[r2SCAN meta-GGA] AsCs2In (Amm2): unit cell volume (Z = 2) = 354.3 Å³
[SevenNet-l3i5+D3(BJ) (machine-learned potential)] zinc silicate (Imma): unit cell volume = 279.9 Å³, number of formula units Z = 4